First-principles data

DFT-HSE06 predicts that Cd₃BiClI₂ (space group Pm) has a volume of the conventional unit cell of 285.4 Å³, a number of formula units Z of 1 and a volume per atom of 40.77 Å³.
MACE-MPA-0 (machine-learned potential) gives InGa3As4 (space group P3m1) a volume of the conventional unit cell of 404.2 Å³ and a number of formula units Z of 2.